According to r2SCAN+rVV10 shifted to the HSE06 gap, C7H5N3O2 in P-1 has a long-wavelength limit of the optical refractive index n∞ of 1.86, a high-frequency dielectric constant ε∞ of 3.48, a refractive index at 589 nm of 1.94, a Δn (long-wavelength limit) of 0.711, a 589 nm birefringence of 0.809 and an Abbe number (νd) of 15.

According to r2SCAN+U, MgGaTiO4 in P4122 has an average net Bader charge per Mg atom of 1.75 e, an average net Bader charge per Ga atom of 1.92 e, an average net Bader charge per Ti atom of 2.05 e and an average net Bader charge per O atom of -1.43 e.

At the r2SCAN with HSE06 band edges level, S on Cd's site in Cd2ZnS3 in Imm2 shows an emission linewidth at 300 K for electron capture by the +1 charge state of 0.37 eV.

According to r²SCAN, Sc3MgRh4 intermetallic in R-3m has a Fermi-level density of states of 0.30 per eV per atom.

According to r2SCAN+rVV10, ZrCl in P-3m1 (remark: metallic, and in good metals electrons carry most of the heat) has a ratio of bulk to shear moduli (K/G) of 2.07, a longitudinal elastic wave velocity (vl) of 4.04 km s⁻¹, a S-wave velocity VS of 2.19 km s⁻¹, a Debye-averaged speed of sound of 2.45 km s⁻¹, a TD of 259 K and a minimal lattice thermal conductivity (k_min) of 0.59 W/(m K).

According to r²SCAN, VIr4Ga3 intermetallic in I4/mmm has an unscreened Drude plasma energy of 2.86 eV, a smallest principal value of unscreened ħω_p of 2.59 eV, an energy of the lowest-lying plasmon of 22.34 eV, a solar absorptance αs (opaque) of 41 %, a fraction of daylight transmitted by a 10-nm-thick film of 14 % and a width of the hyperbolic region of 0.00 eV.

According to r²SCAN, Zn3Se2S in Cc has a bulk modulus B of 69 GPa.

According to r2SCAN+rVV10, amorphous Ga13.9In12.1Sn11.7O62.3 (remark: a learned potential made the glass) has a Cahill-Pohl minimum thermal conductivity at 300 K of 0.95 W/(m K), a Cahill minimum lattice thermal conductivity κ_min at high temperature of 1.1 W/(m K), a longitudinal sound velocity of 5.15 km s⁻¹ and a transverse speed of sound of 2.66 km s⁻¹.